Task: estimate the SG4 result for Pb3MgSnTe5 in R3m.
Answer: conventional cell volume (hexagonal axes) 933.0 Å³ and number of formula units Z 3

Q: What does rVV10 give for tetragonal TlInTe2 in I4/mcm, no. 140?
A: The conventional cell volume is 551.2 Å³ and the number of atoms in the cell is 16.

Task: estimate the r2SCAN result for Ba24In16P31Cl in P1, no. 1.
Answer: conventional cell volume 2201 Å³, number of atoms in the cell 72 and volume per atom 30.57 Å³

Task: estimate the GFN1-xTB (tight binding) result for SnGe2C4Si in I-4.
Answer: conventional cell volume 195.5 Å³, number of formula units Z 2 and volume per atom 12.22 Å³

Q: What does MACE-MPA-0 (machine-learned potential) give for AuPbBi in P3m1, no. 156?
A: The conventional cell volume is 93.48 Å³ and the number of atoms in the cell is 3.

Task: estimate the AM05 result for HfNbSn in Fmm2.
Answer: conventional cell volume 237.8 Å³ and number of atoms in the cell 12

Q: What does PET-OMat-S (machine-learned potential) give for TaRh2Ga in P4/mmm, no. 123?
A: The conventional cell volume (4 atoms) is 59.67 Å³.

Q: What does r2SCAN give for Y2NiIr in Amm2, no. 38?
A: The conventional cell volume is 166.7 Å³ and the number of formula units Z is 2.

Q: What does HSE06 give for CsIn(SeO3)Br2 in P-1, no. 2?
A: The conventional cell volume is 469.3 Å³ and the number of formula units Z is 2.

Q: What does PBEsol give for Ca4MgTe4S in Immm, no. 71?
A: The conventional cell volume (20 atoms) is 570.6 Å³ and the volume per atom is 28.53 Å³.

Task: estimate the r2SCAN result for Hf4CuGa in I422.
Answer: conventional cell volume (12 atoms) 227.1 Å³

Task: estimate the PET-OMat-S (machine-learned potential) result for FeSn2 in Fddd, no. 70.
Answer: conventional cell volume (48 atoms) 924.2 Å³

Task: estimate the PBEsol result for Ta4Re in R-3m, no. 166.
Answer: conventional cell volume (hexagonal axes) 252.9 Å³ and number of formula units Z 3

Task: estimate the r2SCAN result for FeRuIr in Amm2, no. 38.
Answer: conventional cell volume 159.6 Å³, number of atoms in the cell 12 and volume per atom 13.30 Å³

Task: estimate the r²SCAN+rVV10 result for ZnSeO3·H2O in P21/c, no. 14.
Answer: conventional cell volume 344.0 Å³, number of formula units Z 4 and volume per atom 10.75 Å³

Q: What does HSEsol give for Ge3Te4 in Pna21?
A: The conventional cell volume is 845.9 Å³, the number of formula units Z is 4 and the volume per atom is 30.21 Å³.